First-principles data

Ca2Mg3Al (space group R-3m) by r²SCAN → states at the Fermi level per eV per atom of its element (Ca 3d) 0.75, states at the Fermi level per eV per atom of its element (Al 3p) 0.57
alpha-Tb2S3, missing terbium atom, Wyckoff 4c, x = 0.19, y = 0.25, z = 0.5 by r²SCAN with HSE06 band edges (remark: further charges may be stable; 4f levels left out) → transition level above valence band (+1/-3) 0.85 eV, transition level below conduction band (+1/-3) 0.48 eV
orthorhombic La2Mg4RhPd (space group Amm2) by r²SCAN → width of hyperbolic range 0.00 eV, mean interband ε2 from 800 to 2500 nm 33
tetragonal tungsten bronze Ba3Ta5O15, (100) slab, TaO (out of TaO2) termination above O (out of TaO2), Ba, O, O, TaO, O, O, BaTaO, O, O, TaO, O, O, Ba and TaO2 by r²SCAN → work function 3.3 eV
TlPb2BrCl4 (space group C2/m) by r²SCAN+rVV10 → nearest neighbours (Pb–Cl) 2.89 Å, nearest neighbours (Tl–Cl) 3.11 Å, nearest neighbours (Pb–Br) 3.29 Å
hexagonal Hf4C2BiAs (space group P-6m2) by r²SCAN → resistivity times mean free path along worst axis 66.1 ×10⁻¹⁶ Ω m²
cubic HfNb3C4 (space group Pm-3m) by r²SCAN → field gradient Vzz (Hf) 0.00 ×10²¹ V/m², field gradient Vzz (Nb) 2.18 ×10²¹ V/m², field gradient's asymmetry (Nb) 0.00, quadrupole coupling size (Nb) 16.9 MHz, highest NQR line (Nb) 2.81 MHz
tetragonal Li2BaSiSe4 (space group I-42m) by r²SCAN+rVV10 shifted to the HSE06 gap → onset of direct absorption at 1 per μm 4.03 eV, computed onset above band gap 1.21 eV, onset of direct absorption at 10 per μm 4.43 eV, direct absorption at 589 nm 0.00 per μm, efficiency of an ideal solar cell 0.5 μm thick by direct absorption 0.5 %
orthorhombic MgO (space group Ibam) by r²SCAN → electron mass (along a) 0.38 m_e, electron mass (along b) 0.41 m_e, electron mass (along c) 0.46 m_e
triclinic Mn2VS4 (space group P-1) by r²SCAN → elastic constant (C11) 103 GPa, elastic constant (C12) 49.0 GPa, elastic constant (C13) 41.9 GPa, elastic constant (C22) 136 GPa, elastic constant (C23) 47.6 GPa, elastic constant (C33) 119 GPa
monoclinic Ba4PdP (space group C2/m) by r²SCAN+rVV10 → mean Bader charge (Ba) 0.87 e, mean Bader charge (Pd) -1.59 e, mean Bader charge (P) -1.90 e
ScN(100) with a CaHBr(001) overlayer by r²SCAN+rVV10 → work of separation 0.29 J/m², shortest distance across 3.15 Å, interface dipole 0.03 eV